tetragonal Ba3 S6 Sc2 (#139)
functional: HSE06 + SOC
n_i at 900 K: 5.4e+14 cm^-3

tetragonal Ag1 Ca2 Si3 Zn4 (#115)
functional: r²SCAN
real dielectric function ε_1(633 nm): 5.9
ε″(633 nm): 15

triclinic N2 O1 Sr1 W1 (#1), substitutional F impurity at the O site, site 1a at 0.49 0.0 0.04, in equilibrium with the phases into which the crystal would decompose
functional: r2SCAN with HSE06 band edges
remark: further charges may be stable
defect formation energy of the +1 charge state for E_F at the valence band edge: -0.98 eV
defect formation energy of the -1 charge state for E_F at the valence band edge: 1.64 eV

monoclinic Cu2 La3 Zn4 (#12), +1.2% shear strain between [100] and [010]
functional: HISS
DOS within ~0.2 eV of E_F: 0.662 states/eV per atom
E_strain: 0.136 meV atom⁻¹
shearing stress (τ): 0.188 GPa

monoclinic Gd1 H1 O1 Se1 (#11)
functional: r²SCAN
Pugh's ratio B/G: 2.27
P-wave velocity V_P: 4.08 km/s
transverse wave speed c_T: 2.15 km/s
Debye sound velocity v_D: 2.40 km/s
Debye temperature: 276 K
minimum lattice thermal conductivity: 0.70 W m-1 K-1

hexagonal Ag1 Co1 O2 (#194)
functional: r2SCAN+U
n(Ag 4d) per atom summed over filled states: 9.7
normalized first moment of the occupied Ag 4d projected density of states about the VBM: -3.46 eV
n(Co 3d) per atom summed over filled states: 7.2
normalized first moment of the occupied Co 3d projected density of states about the VBM: -2.20 eV
n(O 2p) per atom summed over filled states: 5.0
normalized first moment of the occupied O 2p projected density of states about the VBM: -3.89 eV

InBO2 (P41)
functional: r²SCAN
Bader volume averaged over In sites: 30.3 Å³
Bader volume averaged over B sites: 1.4 Å³
Bader volume averaged over O sites: 14.6 Å³

orthorhombic Ag1 Ca2 Si3 (#69)
functional: r²SCAN
TCR at 300 K: 0.38 % per K
volume resistivity at 77 K: 6.3 μΩ cm
8 nm wire resistivity at 300 K along the best of three axes: 84 μΩ cm
300 K current-weighted mean free path of conduction electrons: 15 nm
Drude lifetime τ_D at T = 300 K: 28 fs
κ_e (Wiedemann–Franz, 300 K): 16 W m-1 K-1

rhombohedral Co1 Ge2 Si2 Zr1 (#160)
functional: SevenNet-l3i5 (machine-learned potential)
cell volume per atom: 16.8 Å3/atom

RuSi4P4 (P1), at 600 K
functional: r²SCAN
frequency ω at which the normalized cumulative κ_L of 100 nm grains reaches 50%: 119 1/cm
frequency ω at which the normalized cumulative κ_L of 100 nm grains reaches 90%: 211 1/cm

trigonal Cd2 Mg1 S1 Se2 (#156)
functional: TPSS
cell volume per atom: 21.5 Å3/atom

monoclinic Ba2 Bi1 S6 Ta1 (#12)
functional: r2SCAN+rVV10
nearest-neighbour Ta–S distance: 2.44 Å
nearest-neighbour Bi–S distance: 2.74 Å
nearest-neighbour Ba–S distance: 3.11 Å

monoclinic Co1 Nb1 Ni6 (#12)
functional: r²SCAN
Drude plasma energy ħΩ_p: 3.11 eV
√⟨v_F²⟩: 2.29 ×10⁵ m/s
ρ·λ: 14.0 ×10⁻¹⁶ Ω m²
minimum plasma energy ħω_p: 2.71 eV
largest principal plasma frequency: 3.55 eV
best-axis ρλ: 10.8 ×10⁻¹⁶ Ω m²

tetragonal Ag2 Ba2 F2 Se1 Te1 (#99), +3% biaxial strain in the (100) plane, other dimensions held
functional: PBEsol+D3(BJ)
E_strain: 14.09 meV atom⁻¹
mean in-plane stress σ_∥ (positive = tensile): 3.472 GPa

monoclinic C3 In3 Sc2 Zr4 (#15)
functional: r²SCAN
principal component of the electric field gradient at the scandium site: 1.73 ×10²¹ V/m²
η_Q(Sc): 0.24
unsigned quadrupole coupling constant (QCC) of Sc: 9.22 MHz
maximum scandium nuclear quadrupole resonance (NQR) frequency: 1.96 MHz

PmSmY2N4 (P2/m)
functional: r²SCAN
nearest-neighbour Y–N distance: 2.47 Å
nearest-neighbour Pm–N distance: 2.52 Å
nearest-neighbour Sm–N distance: 2.52 Å